| compound | symmetry | functional | result |
|---|---|---|---|
| Hf₃NiAl₃Ge₂ | P-62m | DFT (r2SCAN) | C11 209 GPa; C12 114 GPa; C13 89.5 GPa; C33 241 GPa; C44 103 GPa |
| SrBi2Se4 | R-3m | r2SCAN+rVV10 | C11 81.8 GPa; C12 23.6 GPa; C13 22.2 GPa; C33 41.8 GPa; C44 22.5 GPa; C14 11.1 GPa |
| Mg₈Sn₂Bi | C2/m | DFT (r2SCAN) | C11 55.8 GPa; C12 17.2 GPa; C13 31.0 GPa; C22 80.6 GPa; C23 24.6 GPa; C33 58.2 GPa |
| BaCaBi | I4/mmm | r2SCAN+rVV10 | C11 56.0 GPa; C12 21.3 GPa; C13 11.8 GPa; C33 67.7 GPa; C44 16.3 GPa; C66 34.4 GPa |
| TaVO4 | P2/c | r2SCAN+U | C44 86.5 GPa; C55 117 GPa; C66 93.0 GPa; C15 -3.8 GPa; C25 -13.0 GPa; C35 -34.3 GPa |
| HfTaGa6 | P4/mmm | DFT (r2SCAN) | C11 241 GPa; C12 101 GPa; C13 56.1 GPa; C33 246 GPa; C44 90.1 GPa; C66 130 GPa |
| Sc2TaWC4 | P2/m | DFT (r2SCAN) | C44 201 GPa; C55 200 GPa; C66 204 GPa; C15 -20.6 GPa; C25 21.2 GPa; C35 -0.8 GPa |
| BaMgZnV₂O₈ | Iba2 | DFT (r2SCAN) | C44 51.6 GPa; C55 59.2 GPa; C66 58.9 GPa |